DFT results

Compound, Space group, Theory, Result
C4H8MgN2O8S, No. 2, r2SCAN+rVV10, electron occupation of the 2p subshell per nitrogen atom 3.6; barycentre of the filled part of the N 2p band referenced to the valence band edge Ev -3.45 eV; electron occupation of the 1s subshell per hydrogen atom 0.4; barycentre of the filled part of the H 1s band referenced to the valence band edge Ev -6.64 eV; electron occupation of the 2p subshell per carbon atom 2.2; barycentre of the filled part of the C 2p band referenced to the valence band edge Ev -5.54 eV
Zr-Ag-In compound Zr5AgIn3, No. 193, r²SCAN, "electron occupation of the 5p subshell per indium atom 2.5; indium 5p band centre (filled states only, Fermi level at zero) -1.92 eV"
Sr-Ag-In-Sn compound Sr2Ag4InSn3, No. 115, r²SCAN, "electron occupation of the 4d subshell per silver atom 9.8; silver 4d band centre (filled states only, Fermi level at zero) -5.09 eV; electron occupation of the 5s subshell per indium atom 1.4; indium 5s band centre (filled states only, Fermi level at zero) -5.37 eV; electron occupation of the 5p subshell per indium atom 2.4; indium 5p band centre (filled states only, Fermi level at zero) -2.67 eV"
Zn-Ga-Sn compound Zn6Ga12Sn, No. 166, r²SCAN, "electron occupation of the 3d subshell per zinc atom 9.9; zinc 3d band centre (filled states only, Fermi level at zero) -7.80 eV; electron occupation of the 4s subshell per gallium atom 1.3; gallium 4s band centre (filled states only, Fermi level at zero) -6.02 eV; electron occupation of the 4p subshell per gallium atom 2.3; gallium 4p band centre (filled states only, Fermi level at zero) -3.93 eV"
Gd-Pd compound GdPd, No. 63, r²SCAN, "electron occupation of the 5d subshell per gadolinium atom 2.0; gadolinium 5d band centre (filled states only, Fermi level at zero) -2.32 eV; electron occupation of the 4f subshell per gadolinium atom 7.0; gadolinium 4f band centre (filled states only, Fermi level at zero) -5.58 eV; electron occupation of the 4d subshell per palladium atom 9.3; palladium 4d band centre (filled states only, Fermi level at zero) -3.46 eV"
Ti-Nb compound Ti7Nb3, No. 71, r²SCAN, "electron occupation of the 3d subshell per titanium atom 2.8; titanium 3d band centre (filled states only, Fermi level at zero) -1.42 eV; electron occupation of the 4d subshell per niobium atom 4.6; niobium 4d band centre (filled states only, Fermi level at zero) -1.71 eV"
Ba2O9P2V, No. 15, r2SCAN+U, electron occupation of the 2p subshell per oxygen atom 5.1; barycentre of the filled part of the O 2p band referenced to the valence band edge Ev -3.73 eV
lanthanum cerium germanide LaCe2Ge, No. 11, r²SCAN, "electron occupation of the 4f subshell per cerium atom 1.1; cerium 4f band centre (filled states only, Fermi level at zero) -0.51 eV; electron occupation of the 4s subshell per germanium atom 1.3; germanium 4s band centre (filled states only, Fermi level at zero) -7.88 eV; electron occupation of the 4p subshell per germanium atom 2.8; germanium 4p band centre (filled states only, Fermi level at zero) -1.75 eV"
calcium tantalum oxide CaTa4O11, No. 182, r²SCAN, electron occupation of the 5d subshell per tantalum atom 2.3; barycentre of the filled part of the Ta 5d band referenced to the valence band edge Ev -3.68 eV; electron occupation of the 2p subshell per oxygen atom 4.9; barycentre of the filled part of the O 2p band referenced to the valence band edge Ev -2.27 eV
Cu3F4H8N2O12P4, No. 14, r2SCAN+U+rVV10, electron occupation of the 3p subshell per phosphorus atom 1.0; barycentre of the filled part of the P 3p band referenced to the valence band edge Ev -5.37 eV; electron occupation of the 2p subshell per oxygen atom 5.1; barycentre of the filled part of the O 2p band referenced to the valence band edge Ev -2.98 eV; electron occupation of the 2p subshell per fluorine atom 5.5; barycentre of the filled part of the F 2p band referenced to the valence band edge Ev -5.28 eV
Ca-In-Ga compound Ca3In2Ga3, No. 63, r²SCAN, "electron occupation of the 5s subshell per indium atom 1.1; indium 5s band centre (filled states only, Fermi level at zero) -6.04 eV; electron occupation of the 5p subshell per indium atom 2.4; indium 5p band centre (filled states only, Fermi level at zero) -2.91 eV; electron occupation of the 4s subshell per gallium atom 1.3; gallium 4s band centre (filled states only, Fermi level at zero) -6.31 eV"
calcium cobalt silicide CaCo3Si2, No. 191, r²SCAN, "electron occupation of the 3d subshell per cobalt atom 8.0; cobalt 3d band centre (filled states only, Fermi level at zero) -1.78 eV; electron occupation of the 3p subshell per silicon atom 3.1; silicon 3p band centre (filled states only, Fermi level at zero) -3.95 eV"
Cl2K5O4Tc, No. 38, r²SCAN, electron occupation of the 3p subshell per potassium atom 6.0; barycentre of the filled part of the K 3p band referenced to the valence band edge Ev -14.72 eV; electron occupation of the 4d subshell per technetium atom 4.7; barycentre of the filled part of the Tc 4d band referenced to the valence band edge Ev -4.99 eV; electron occupation of the 2p subshell per oxygen atom 5.0; barycentre of the filled part of the O 2p band referenced to the valence band edge Ev -4.24 eV
Sr-Ni-Sn compound SrNi2Sn, No. 51, r²SCAN, "electron occupation of the 3d subshell per nickel atom 8.9; nickel 3d band centre (filled states only, Fermi level at zero) -1.64 eV; electron occupation of the 5s subshell per tin atom 1.7; tin 5s band centre (filled states only, Fermi level at zero) -7.53 eV; electron occupation of the 5p subshell per tin atom 3.4; tin 5p band centre (filled states only, Fermi level at zero) -2.54 eV"
RhSSb, No. 29, r²SCAN, electron occupation of the 4d subshell per rhodium atom 8.2; barycentre of the filled part of the Rh 4d band referenced to the valence band edge Ev -2.33 eV; electron occupation of the 5s subshell per antimony atom 1.6; barycentre of the filled part of the Sb 5s band referenced to the valence band edge Ev -9.09 eV; electron occupation of the 5p subshell per antimony atom 3.0; barycentre of the filled part of the Sb 5p band referenced to the valence band edge Ev -3.32 eV
barium gallium germanide BaGa4Ge3, No. 123, r²SCAN, "electron occupation of the 5p subshell per barium atom 5.9; barium 5p band centre (filled states only, Fermi level at zero) -14.15 eV; electron occupation of the 4s subshell per gallium atom 1.3; gallium 4s band centre (filled states only, Fermi level at zero) -6.09 eV; electron occupation of the 4p subshell per gallium atom 1.9; gallium 4p band centre (filled states only, Fermi level at zero) -4.25 eV"